formula & space group & functional & unit cell volume (hexagonal axes, Z = 6) [Å³] \\
\hline
rhombohedral AgMgF3 & R-3, no. 148 & r²SCAN & 399.9 \\